Calculated properties

Compound  Space group  System  Method  Remark  Result
Bi2O5  C2/c  -  DFT-r2SCAN  -  mass density 8.77 g/cc; energy relative to competing phases 213 meV atom⁻¹; cohesive energy per atom 3.42 eV per atom
Ca₃Ni₄Si₄  I4̄3m, no. 217  -  DFT-r2SCAN  -  avg. Bader vol. (Ca) 13.3 Å³; avg. Bader vol. (Ni) 15.6 Å³; avg. Bader vol. (Si) 20.2 Å³
ordered GeSe₀.₇₅S₀.₂₅  P1̄, no. 2  holes  r2SCAN + SOC  The undoped crystal's own electrons and holes change the coefficient by 10 μV/K or more up to 10¹⁸ per cm³ at 900 K, and the second set's often at heavier doping and lower temperature too. Those values hang on the gap, and on giving electrons and holes the same relaxation time. r2SCAN usually makes a gap too narrow. HSE06 gives these bands a gap of 1.43 eV  Seebeck coefficient α for a doping density of 1e+18/cm³ at 600 K 645 μV K⁻¹; Seebeck coefficient α for a doping density of 1e+19/cm³ at 600 K 448 μV K⁻¹; Seebeck coefficient α for a doping density of 1e+20/cm³ at 600 K 259 μV K⁻¹; Seebeck coefficient α for a doping density of 1e+21/cm³ at 600 K 104 μV K⁻¹
InAsSe  Pnma, no. 62  -  r2SCAN+rVV10  -  cell volume per atom 26.8 Å3/atom
C₁₇H₁₁NO  P1̄, no. 2  -  r2SCAN+rVV10  -  electron effective mass at 17° from the normal to the ac plane 2.4 m_0; m_e* (20° from [100]) 3.0 m_0; electron m* at 14° relative to the a–b plane normal 5.7 m_0
K₂MgZn₂Se₄  C2/m, no. 12  -  r2SCAN+rVV10  -  electron effective mass along [010] 0.21 m_0; m_e* (7° from [100]) 0.24 m_0; electron m* at 7° relative to the a–b plane normal 0.27 m_0
AgMnIn2Se4  Fmm2  -  r2SCAN+rVV10  -  cell volume per atom 27.3 Å3/atom
In₄GaAs₃Sb₂  R3m, no. 160  (112̄0) in-plane biaxial strain of +1%  DFT-PBEsol  without LO-TO splitting  maximum zone-center phonon frequency (no LO-TO splitting) 213 cm-1
Rb3K3MgBr8  R-3m  -  r2SCAN+rVV10  -  cell volume per atom 38.2 Å3/atom
Hf₂ZrN₄ (001) surface  Pnma, no. 62  -  DFT-r2SCAN  -  surface ionisation energy 5.26 eV
Si₀.₉₂Zr₀.₀₈OxNy glass (N/(N+O) = 0.84)  -  -  r2SCAN+rVV10  a learned potential made the glass  harmonic vibrational heat capacity per unit mass at 500 K 0.875 J/(g K); harmonic vibrational heat capacity per unit mass at 600 K 0.938 J/(g K)
ordered Sr₀.₅Ca₀.₅F₂  P4/mmm, no. 123  600 K  DFT-r2SCAN  -  median mean free path of heat carriers 6.3 nm; median v_g (heat carriers) 3.0 km s⁻¹; median phonon scattering time for heat-carrying modes 1.9 ps
Sc₄Ti₃O₁₂  P1̄, no. 2  -  DFT-r2SCAN  -  mass density 4.20 g/cc; cohesive energy per atom 6.99 eV per atom
LiGe3SbTe5  R3m  -  strained cells' stresses (r2SCAN+rVV10)  -  P-wave modulus (AMSET input) 66 GPa
KLaMnWO₆  P2₁, no. 4  -  r2SCAN+U  -  EFG tensor eigenvalue V_zz for W 3.50 ×10²¹ V/m²; asymmetry parameter of the electric field gradient at W 0.34
ZrW2O8  P213  Al on Zr's site  r2SCAN with HSE06 band edges  further charges may be stable  ZPL position for electron capture by a center of charge 0 3.42 eV; relaxation energy E_rel (electron capture, initial charge 0) 1.58 eV; average vibrational quantum for electron capture by a centre of charge 0 60 meV; Huang–Rhys factor (lower bound) for electron capture in the 0 charge state 26.4; configuration-coordinate crossing-point barrier for electron capture by the 0 charge state 0.53 eV; photoluminescence peak energy for radiative recombination of a conduction-band electron with the defect in charge state 0 1.84 eV
ordered Hf₀.₂Zr₀.₈N  I4/m, no. 87  -  DFT-r2SCAN  -  density of states at the Fermi level with spin-orbit coupling 0.32 per eV per atom; cohesion energy calculated with SO coupling 7.16 eV per atom
BaZn2Si2O7  Cmcm  Zn on Ba's site  r2SCAN with HSE06 band edges  -  (+1/0) charge transition level above the VBM 1.04 eV; (+1/0) charge transition level below the CBM 4.23 eV; (0/-1) charge transition level above the VBM 4.62 eV; (0/-1) charge transition level below the CBM 0.64 eV; (-1/-2) charge transition level above the VBM 4.74 eV; (-1/-2) charge transition level below the CBM 0.53 eV
NiMnIO₆  C2/c, no. 15  -  r2SCAN+U  -  magnitude of m_s(Ni) with SOC 1.62 μB; magnitude of m_s(Mn) with SOC 3.65 μB; spin contribution to the total magnetic moment with SOC 6.00 μB per formula unit
Ti₂ON₂  P1, no. 1  -  DFT-r2SCAN  -  second-order elastic constant C44 111 GPa; second-order elastic constant C55 112 GPa; second-order elastic constant C66 114 GPa; second-order elastic constant C14 1.7 GPa; second-order elastic constant C15 0.1 GPa; second-order elastic constant C16 0.9 GPa
C7H11NO4S  P-1  -  r2SCAN+rVV10  -  B_0 15 GPa
Rb2Te3  Pnma  Br on Te's site, site 4c at 0.01 0.25 0.7, in the growth that favours it most  r2SCAN+rVV10 with HSE06 band edges  -  formation energy at the VBM for charge state +1 0.33 eV; formation energy at the VBM for charge state 0 0.91 eV; formation energy at the VBM for charge state -1 1.55 eV
EuIrGe₃  I4mm, no. 107  193Ir Mössbauer spectroscopy  DFT-r2SCAN  -  isomer shift (IS) at the Ir site relative to Ir metal 0.20 mm/s
Sr₂PdSb₃  Pmm2, no. 25  -  r2SCAN+rVV10  -  calculated bandgap 0.00 eV
Sr₂LaPtO₆  P2₁/c, no. 14  -  DFT-r2SCAN  -  rms displacement u_rms of Pt along [100] at T = 298 K 0.059 Å; root mean square displacement (RMSD) of Pt along the crystallographic b axis at 298 K 0.058 Å; rms displacement of Pt along c at 298 K 0.059 Å; rms displacement u_rms of O along [100] at T = 298 K 0.100 Å; root mean square displacement (RMSD) of O along the crystallographic b axis at 298 K 0.099 Å; rms displacement of O along c at 298 K 0.103 Å
Ac₂HfN₂Te₂  I4/mmm, no. 139  -  DFT-PBEsol  -  hole effective mass (harmonic mean over directions) 0.278 m_0; Hill shear modulus 53.80 GPa; Hill Young's modulus E_H 131.4 GPa; elastic stiffness c11 205.2 GPa; elastic stiffness c12 96.70 GPa
titanium trialuminide (TiAl₃)  I4/mmm, no. 139  -  DFT-r2SCAN  -  DOS at E_F 0.31 per eV per atom
Ti₂Pd₂GaSb  I4̄2d, no. 122  -  DFT-r2SCAN  -  highest longitudinal piezoelectric constant e 0.06 C/m²; maximum longitudinal piezoelectric coefficient d_33* 0.5 pC/N; maximum shear piezoelectric coefficient d 1.6 pC/N; hydrostatic d coefficient magnitude 0.0 pC/N; largest longitudinal piezoelectric voltage constant 1.9 mV m/N; (k_t²)_max 0.0 %
Ba₉S₂Br₁₄  P3̄, no. 147  -  r2SCAN+rVV10  -  E above hull 58 meV atom⁻¹; cohesive energy per atom 4.36 eV per atom; mass density 4.08 g/cc
ordered NiGe₀.₅Si₀.₅  Pmn2₁, no. 31  -  SCAN  -  electronic DOS in a window of about ±0.4 eV centered on the Fermi energy 0.274 states/eV per atom
YGeO₃  P4₁2₁2, no. 92  -  DFT-r2SCAN  -  enthalpy of formation -2.77 eV per atom
In₃Al₂N₃P₂  R3m, no. 160  -  AM05  -  electronic DOS in a window of about ±0.2 eV centered on the Fermi energy 0.064 states/eV per atom